Task: estimate the r2SCAN result for yttrium scandium indium nitride (YSc₂In₂N₅) (R3m) (uniaxial strain ε = +1.5% along [0001]).
Answer: hole mass (harmonic mean over directions) 0.434 m_e, energy relative to the unstrained cell 2.838 meV/atom and uniaxial stress, positive in tension 5.101 GPa

Task: estimate the r2SCAN result for barium tantalum oxide (BaTa₄O₆) (P4/mmm).
Answer: elastic constant (C11) 497 GPa, elastic constant (C12) 106 GPa, elastic constant (C13) 116 GPa, elastic constant (C33) 339 GPa, elastic constant (C44) 113 GPa and elastic constant (C66) 135 GPa